{"compound": "Bi2O2S", "space_group": "Pnnm", "method": "rev-vdW-DF2", "total magnetic moment [μB/formula unit]": 0.00}
{"compound": "BaY2O4", "space_group": "Pnma", "method": "HSE06", "magnetic moment [μB/formula unit]": 0.00}
{"compound": "BaCaRuO4", "space_group": "I4mm", "method": "PBE", "remark": "another spin order may be lower", "net moment per formula unit [μB]": 0.87}
{"compound": "Co5CuP", "space_group": "P4/mmm", "method": "PBEsol", "remark": "another spin order may be lower", "net magnetic moment [μB/formula unit]": 5.94}
{"compound": "thortveitite-type Mn2P2O7", "method": "r²SCAN+U", "remark": "in its own antiferromagnetic order", "total spin moment per formula unit [μB]": 0.00}
{"compound": "TlPdPuSe3", "space_group": "Cmcm", "method": "r²SCAN+rVV10", "M_tot [μB per formula unit]": 0.00}
{"compound": "Y2O3", "space_group": "I-42d", "method": "r2SCAN", "total magnetic moment [μB/formula unit]": 0.00}
{"compound": "CaNd3Te4", "space_group": "R-3m", "method": "r2SCAN", "remark": "4f moments left out", "total magnetic moment per formula unit [μB]": 0.00}